crystal & symmetry & method & thermal expansion coefficient along the a axis at room temperature [ppm/K] & linear thermal expansion coefficient α$_b$ at room temperature [ppm/K] & lattice thermal expansion coefficient (1/c)(dc/dT) at room temperature [ppm/K] \\
\hline
orthorhombic hafnium nickel silicide (Hf$_3$Ni$_2$Si$_3$) & Cmcm & r²SCAN & 11.5 & 0.2 & 12.3 \\